Crystal; Symmetry; System; Method; Remark; Result
SnIr2Sr2; C2/c, #15; -; r2SCAN meta-GGA; -; mean imaginary part of the interband dielectric function from 800 to 2500 nm 21
PdCo2Te4; Fd-3m, #227; -; r2SCAN meta-GGA; -; asymmetry parameter of the electric field gradient at Te 0.00
Ca3Sc2Ge3O12; Ia-3d; -; HSE06 hybrid DFT; -; "clamped-ion dielectric permittivity ε(∞) 3.35; refractive index 1.83; refractive index anisotropy (Δn) 0.000; below-bandgap Fresnel reflectance 0.086; optical polarizability 25.7 Å³ per formula unit"
NbMoCr4; F-43m; -; r2SCAN meta-GGA; -; "interband part of Im ε(ω) at a photon energy of 3 eV 23; interband part of Im ε(ω) at a photon energy of 5 eV 11"
LaSiP3; P2_1/c, #14; n-type carriers; r²SCAN + spin-orbit coupling; The undoped crystal's own electrons and holes change the coefficient by 10 μV/K or more up to 10¹⁸ per cm³ at 900 K, and the second set's often at heavier doping and lower temperature too. Those values hang on the gap, and on giving electrons and holes the same relaxation time. r2SCAN usually makes a gap too narrow. HSE06 gives these bands a gap of 1.27 eV; "Seebeck coefficient α for a doping density of 1e+18/cm³ at room temperature -433 μV K⁻¹; Seebeck coefficient α for a doping density of 1e+19/cm³ at room temperature -244 μV K⁻¹; Seebeck coefficient α for a doping density of 1e+20/cm³ at room temperature -123 μV K⁻¹; Seebeck coefficient α for a doping density of 1e+21/cm³ at room temperature -64 μV K⁻¹"
InZn2Y6; Immm, #71; -; r2SCAN meta-GGA; -; "interband part of Im ε(ω) at a photon energy of 0.5 eV 67; interband part of Im ε(ω) at a photon energy of 0.75 eV 43; interband part of Im ε(ω) at a photon energy of 1 eV 33; interband part of Im ε(ω) at a photon energy of 1.25 eV 31; interband part of Im ε(ω) at a photon energy of 1.5 eV 27; interband part of Im ε(ω) at a photon energy of 2 eV 13"
Sc4GeS2; P2_1/m, #11; neutral Sc_Ge, vs. pure elements, 28 atoms/cell; HSE06 hybrid DFT; doubtful: it includes the strain energy of another functional's geometry; ΔE_f 3.6 eV
Pd5MnGe; P4/mmm, #123; -; r2SCAN meta-GGA; -; total magnetic moment per atom 0.0 Bohr magnetons per atom
Fe4ScB4; P2_1/m, #11; -; r2SCAN meta-GGA; -; "V_zz(Sc) 1.82 ×10²¹ V/m²; asymmetry parameter of the electric field gradient at Sc 0.90; size of the Sc NMR quadrupolar coupling C_Q 9.68 MHz; highest ν_NQR(Sc) 1.89 MHz"
GaAg2BO4; I-4, #82; -; r2SCAN meta-GGA; -; heat of formation -1.5 eV atom⁻¹
Ga2MnTeSe3; P1, #1; -; r²SCAN+rVV10; -; calculated E_g 1.8 eV
amorphous P2O5/K2O-doped SiO2 (11.9 mol% P2O5 and 7.1 mol% K2O); -; -; r²SCAN+rVV10; a learned potential made the glass; "specific heat capacity in the harmonic approximation at 100 K 0.293 J g⁻¹ K⁻¹; specific heat capacity in the harmonic approximation at 150 K 0.433 J g⁻¹ K⁻¹; specific heat capacity in the harmonic approximation at 200 K 0.550 J g⁻¹ K⁻¹; specific heat capacity in the harmonic approximation at 250 K 0.648 J g⁻¹ K⁻¹; specific heat capacity in the harmonic approximation at room temperature 0.730 J g⁻¹ K⁻¹; specific heat capacity in the harmonic approximation at 400 K 0.857 J g⁻¹ K⁻¹"
SnSiO3; R-3, #148; evaluated at temperature T = 600 K; r²SCAN+rVV10; -; "phonon frequency below which 50% of the heat is carried 57 cm^-1; phonon frequency below which 90% of the heat is carried 308 cm^-1"
Li3Mn2Br8; C2/m; -; r²SCAN+U+rVV10; -; on-site magnetic moment m_Mn 4.26 μB
FeBSe3; Pmn2_1, #31; -; r²SCAN+rVV10; -; "crystallographic density D_x 5.37 g/cm^3; energy relative to the most stable decomposition products 200 meV/atom; E_coh 3.97 eV atom⁻¹"
C13H11N3O2; Cc, #9; -; r²SCAN+rVV10; -; "m_h* (2° from a*) 1.8 m_e; hole effective mass at 2° from the c axis 12 m_e; effective hole mass parallel to b 21 m_e"